Calculations on MgZn2O3 (Cc) with r²SCAN yield a conduction-band density-of-states effective mass of 0.27 m_0, a NC (300 K) of 3.6e+18 per cm³, a splitting between the lowest and second-lowest conduction bands of 4.75 eV, a mh of 2.2 m_0, a hole DOS effective mass of 3.6 m_0 and a NV (300 K) of 1.7e+20 per cm³. Calculations on cubic Y2Sc6C (Fm-3m) with HSE06 (remark: doubtful: it includes the strain energy of another functional's geometry) yield a ΔEf of -0.05 eV per atom.